compound & symmetry & functional & maximum ρλ over the transport axes [×10⁻¹⁶ Ω m²] & current spin polarisation P [%] \\
\hline
La$_{5}$Sn$_{2}$NTe & P4/mmm, tetragonal & r²SCAN+rVV10 & 48.0 & -2 \\